When YRh$_5$As$_2$ [Immm] is calculated with r2SCAN meta-GGA, the optical dielectric constant (real part, 633 nm) is -2.4 and the absorptive part ε$_2$ of the complex permittivity for 633 nm light is 23.

We ran r2SCAN meta-GGA on CrFeNi [I4mm] and found that its optical dielectric constant (real part, 633 nm) is -0.63 and its absorptive part ε$_2$ of the complex permittivity for 633 nm light is 31.